Simulation summary

Calculations on the (101) surface of tetragonal BaCr$_{2}$As$_{2}$ (I4/mmm, #139) (terminated by As over Cr) with r2SCAN yield a tensile surface stress averaged over directions of 0.1 N/m. With r2SCAN, we obtain for the (010) surface of monoclinic Sc$_{8}$CoNi$_{2}$ (C2/m, #12) (terminated by Sc$_{8}$CoNi$_{2}$ over Sc$_{8}$CoNi$_{2}$) a tensile surface stress averaged over directions of 1.1 N/m. With r2SCAN, we obtain for the (001) surface of Au3In (Pmmn) (ending in 2 Au over AuIn) a tensile surface stress averaged over directions of 3.0 N/m. With r2SCAN, we obtain for the (121) surface of tetragonal TaNb$_{4}$ (I4/m, #87) (terminated by TaNb$_{4}$ over TaNb$_{4}$) a tensile surface stress averaged over directions of 2.3 N/m. With r2SCAN, we obtain for the (001) surface of HoMn2Ge2 (I4/mmm) (ending in half a plane of Ho over Ge and 2 Mn) a tensile surface stress averaged over directions of 0.3 N/m. With r2SCAN, we obtain for the (10$\bar{1}$0) surface of Laves phase U$_{2}$Fe$_{3}$Ge (terminated by a half-occupied layer of Ge over 2 Fe) a tensile surface stress averaged over directions of 0.1 N/m. With r2SCAN, we obtain for the (221) surface of Ni5Pt3 (Cmmm) (ending in Ni5Pt3 over Ni5Pt3) a tensile surface stress averaged over directions of 2.3 N/m. Calculations on the (110) surface of tetragonal YZrSb (I4/mmm, #139) (terminated by a half-occupied layer of Zr over YSb) with r2SCAN+rVV10 yield a tensile surface stress averaged over directions of 1.0 N/m.